Computed values

Task: estimate the r2SCAN result for Na2Si3O7 (C2/c).
Answer: hydrostatic pressure coefficient of the energy gap 73.7 meV/GPa, calculated dE_g/d ln V -7.71 eV, calculated change in the smallest direct energy gap per unit volumetric strain -7.71 eV and bulk modulus (K) 105 GPa

Task: estimate the r2SCAN result for SrMgF4 (P21/c).
Answer: hydrostatic pressure coefficient of the energy gap 78.3 meV/GPa, calculated dE_g/d ln V -5.35 eV, calculated change in the smallest direct energy gap per unit volumetric strain -5.35 eV and bulk modulus (K) 68.3 GPa

Task: estimate the r2SCAN result for Cu2CdSnSe2S2 (Fmm2).
Answer: hydrostatic pressure coefficient of the energy gap 30.1 meV/GPa, calculated dE_g/d ln V -1.97 eV, calculated change in the smallest direct energy gap per unit volumetric strain -1.97 eV and bulk modulus (K) 65.6 GPa

Task: estimate the r2SCAN result for Cs4CaZn3F12 (R-3m).
Answer: hydrostatic pressure coefficient of the energy gap 92.0 meV/GPa, calculated dE_g/d ln V -4.67 eV, calculated change in the smallest direct energy gap per unit volumetric strain -4.66 eV and bulk modulus (K) 50.8 GPa

Task: estimate the r2SCAN result for RbLiZnO$_{2}$ (I-4m2).
Answer: hydrostatic pressure coefficient of the energy gap 79.3 meV/GPa, calculated dE_g/d ln V -4.38 eV, calculated change in the smallest direct energy gap per unit volumetric strain -3.41 eV and bulk modulus (K) 55.3 GPa

Q: What does r2SCAN give for Li$_{2}$CaSiO$_{4}$ (I-42m)?
A: The hydrostatic pressure coefficient of the energy gap is 68.9 meV/GPa, the calculated dE_g/d ln V is -6.71 eV, the calculated change in the smallest direct energy gap per unit volumetric strain is -6.94 eV and the bulk modulus (K) is 97.4 GPa.

Q: What does r2SCAN give for Ba$_{3}$ZrTi$_{2}$O$_{9}$ (P-3m1)?
A: The hydrostatic pressure coefficient of the energy gap is 16.5 meV/GPa, the calculated dE_g/d ln V is -2.87 eV, the calculated change in the smallest direct energy gap per unit volumetric strain is -2.10 eV and the bulk modulus (K) is 174 GPa.

Q: What does r2SCAN give for LaAgNb2O7 (I-4m2)?
A: The hydrostatic pressure coefficient of the energy gap is -70.4 meV/GPa, the calculated dE_g/d ln V is 7.35 eV and the bulk modulus (K) is 104 GPa.

Task: estimate the r2SCAN result for Zn$_{2}$HfF$_{8}$ (C2/m).
Answer: hydrostatic pressure coefficient of the energy gap 32.1 meV/GPa, calculated dE_g/d ln V -2.16 eV, calculated change in the smallest direct energy gap per unit volumetric strain -1.46 eV and bulk modulus (K) 67.5 GPa

Task: estimate the r2SCAN+rVV10 result for SbP$_{5}$ (Cm).
Answer: hydrostatic pressure coefficient of the energy gap -565 meV/GPa, calculated dE_g/d ln V 7.29 eV, calculated change in the smallest direct energy gap per unit volumetric strain 6.84 eV and bulk modulus (K) 12.9 GPa

Task: estimate the r2SCAN+U result for RbK2Mn2F7 (#139).
Answer: hydrostatic pressure coefficient of the energy gap 15.3 meV/GPa, calculated dE_g/d ln V -0.84 eV, calculated change in the smallest direct energy gap per unit volumetric strain -0.87 eV, logarithmic derivative of the magnetic moment with respect to volume 0.06 and bulk modulus (K) 55.3 GPa

Task: estimate the r2SCAN+rVV10 result for C$_{23}$H$_{30}$O$_{9}$ (P1).
Answer: hydrostatic pressure coefficient of the energy gap -41.0 meV/GPa, calculated dE_g/d ln V 0.41 eV, calculated change in the smallest direct energy gap per unit volumetric strain 0.40 eV and bulk modulus (K) 9.9 GPa

Task: estimate the r2SCAN+U result for CrWF$_{6}$ (R-3).
Answer: hydrostatic pressure coefficient of the energy gap 12.4 meV/GPa, calculated dE_g/d ln V -0.37 eV, calculated change in the smallest direct energy gap per unit volumetric strain -0.05 eV, logarithmic derivative of the magnetic moment with respect to volume 0.00 and bulk modulus (K) 29.8 GPa

Q: What does r2SCAN+rVV10 give for C13H22B2N2Zn (P-1)?
A: The hydrostatic pressure coefficient of the energy gap is -175 meV/GPa, the calculated dE_g/d ln V is 1.86 eV, the calculated change in the smallest direct energy gap per unit volumetric strain is 1.23 eV and the bulk modulus (K) is 10.6 GPa.

Q: What does r2SCAN give for MgTi2O5 (P21)?
A: The hydrostatic pressure coefficient of the energy gap is 9.8 meV/GPa, the calculated dE_g/d ln V is -1.68 eV, the calculated change in the smallest direct energy gap per unit volumetric strain is -1.94 eV and the bulk modulus (K) is 172 GPa.
In the lab, MgTi2O5 (karrooite (pseudobrookite type), Cmcm) shows a bulk modulus of 158 GPa (disordered cations, K' fixed at 4, high-pressure X-ray diffraction).

Q: What does r2SCAN give for BiF$_{3}$ (P-3c1)?
A: The hydrostatic pressure coefficient of the energy gap is 26.2 meV/GPa, the calculated dE_g/d ln V is -3.22 eV, the calculated change in the smallest direct energy gap per unit volumetric strain is -3.50 eV and the bulk modulus (K) is 123 GPa.

Q: What does r2SCAN+U+rVV10 give for VBr$_{2}$ (P-3m1)?
A: The hydrostatic pressure coefficient of the energy gap is -18.4 meV/GPa, the calculated dE_g/d ln V is 0.38 eV, the calculated change in the smallest direct energy gap per unit volumetric strain is 0.37 eV, the logarithmic derivative of the magnetic moment with respect to volume is 0.05 and the bulk modulus (K) is 20.8 GPa.
Measurements on VBr2 (P-3m1) find a bulk modulus of 23.9 GPa.

Task: estimate the r2SCAN+rVV10 result for CsTlBr$_{4}$ (P2$_{1}$2$_{1}$2$_{1}$).
Answer: hydrostatic pressure coefficient of the energy gap -185 meV/GPa, calculated dE_g/d ln V 2.16 eV, calculated change in the smallest direct energy gap per unit volumetric strain 2.16 eV and bulk modulus (K) 11.7 GPa

Q: What does r2SCAN give for BaCuSi$_{2}$P$_{3}$ (P2$_{1}$/m)?
A: The hydrostatic pressure coefficient of the energy gap is -105 meV/GPa, the calculated dE_g/d ln V is 4.17 eV, the calculated change in the smallest direct energy gap per unit volumetric strain is 3.70 eV and the bulk modulus (K) is 39.5 GPa.

Task: estimate the r2SCAN result for ordered ZnSe$_{0.25}$S$_{0.75}$ (P-43m).
Answer: hydrostatic pressure coefficient of the energy gap 53.4 meV/GPa, calculated dE_g/d ln V -4.00 eV, calculated change in the smallest direct energy gap per unit volumetric strain -4.00 eV and bulk modulus (K) 74.8 GPa

Q: What does r2SCAN give for Sr$_{2}$SnO(PO$_{4}$)$_{2}$ (C2/c)?
A: The hydrostatic pressure coefficient of the energy gap is 75.1 meV/GPa, the calculated dE_g/d ln V is -7.68 eV, the calculated change in the smallest direct energy gap per unit volumetric strain is -7.78 eV and the bulk modulus (K) is 102 GPa.

Task: estimate the r2SCAN+rVV10 result for C$_{20}$H$_{18}$CdN$_{2}$O$_{10}$ (P-1).
Answer: hydrostatic pressure coefficient of the energy gap 119 meV/GPa, calculated dE_g/d ln V -2.02 eV, calculated change in the smallest direct energy gap per unit volumetric strain -2.02 eV and bulk modulus (K) 17.0 GPa

Task: estimate the r2SCAN result for weberite-type Dy$_{3}$TaO$_{7}$ (C222$_{1}$) (remark: 4f levels left out).
Answer: hydrostatic pressure coefficient of the energy gap -0.5 meV/GPa, calculated dE_g/d ln V 0.08 eV and bulk modulus (K) 149 GPa

Q: What does r2SCAN+rVV10 give for AgCd$_{2}$GaTe$_{4}$ (I-42m)?
A: The hydrostatic pressure coefficient of the energy gap is 72.3 meV/GPa, the calculated dE_g/d ln V is -3.29 eV, the calculated change in the smallest direct energy gap per unit volumetric strain is -3.29 eV and the bulk modulus (K) is 45.5 GPa.

Q: What does r2SCAN+rVV10 give for BaSrZnSe$_{3}$ (Pnma)?
A: The hydrostatic pressure coefficient of the energy gap is -35.2 meV/GPa, the calculated dE_g/d ln V is 1.60 eV, the calculated change in the smallest direct energy gap per unit volumetric strain is 1.60 eV and the bulk modulus (K) is 45.5 GPa.

Q: What does r2SCAN+U+rVV10 give for NH$_{4}$V(HPO$_{3}$)$_{2}$ (Cmc2$_{1}$)?
A: The hydrostatic pressure coefficient of the energy gap is -7.1 meV/GPa, the calculated dE_g/d ln V is 0.30 eV, the calculated change in the smallest direct energy gap per unit volumetric strain is 0.32 eV, the logarithmic derivative of the magnetic moment with respect to volume is 0.06 and the bulk modulus (K) is 42.6 GPa.

Task: estimate the r2SCAN+U result for FeSO$_{3}$ (R-3).
Answer: hydrostatic pressure coefficient of the energy gap 8.3 meV/GPa, calculated dE_g/d ln V -0.64 eV, logarithmic derivative of the magnetic moment with respect to volume 0.03 and bulk modulus (K) 76.6 GPa

Q: What does r2SCAN+rVV10 give for C$_{7}$H$_{18}$N$_{2}$O$_{6}$ (P2$_{1}$)?
A: The hydrostatic pressure coefficient of the energy gap is -49.5 meV/GPa, the calculated dE_g/d ln V is 0.90 eV, the calculated change in the smallest direct energy gap per unit volumetric strain is 0.68 eV and the bulk modulus (K) is 18.1 GPa.

Q: What does r2SCAN give for Nd$_{2}$HgO$_{4}$ (C2/m) (remark: 4f levels left out)?
A: The hydrostatic pressure coefficient of the energy gap is 4.9 meV/GPa, the calculated dE_g/d ln V is -0.50 eV, the calculated change in the smallest direct energy gap per unit volumetric strain is -0.74 eV and the bulk modulus (K) is 103 GPa.

Q: What does r2SCAN+rVV10 give for C$_{15}$H$_{10}$BF$_{2}$NO (P-1)?
A: The hydrostatic pressure coefficient of the energy gap is -66.8 meV/GPa, the calculated dE_g/d ln V is 0.91 eV, the calculated change in the smallest direct energy gap per unit volumetric strain is 0.86 eV and the bulk modulus (K) is 13.7 GPa.

Q: What does r2SCAN+U give for InCrTaO$_{6}$ (P4$_{2}$nm)?
A: The hydrostatic pressure coefficient of the energy gap is 3.0 meV/GPa, the calculated dE_g/d ln V is -0.67 eV, the calculated change in the smallest direct energy gap per unit volumetric strain is -0.82 eV, the logarithmic derivative of the magnetic moment with respect to volume is 0.98 and the bulk modulus (K) is 226 GPa.

Task: estimate the r2SCAN+U result for Y2NiMnO6 (C2/m).
Answer: hydrostatic pressure coefficient of the energy gap 8.4 meV/GPa, calculated dE_g/d ln V -1.48 eV, calculated change in the smallest direct energy gap per unit volumetric strain -2.15 eV, logarithmic derivative of the magnetic moment with respect to volume 0.22 and bulk modulus (K) 177 GPa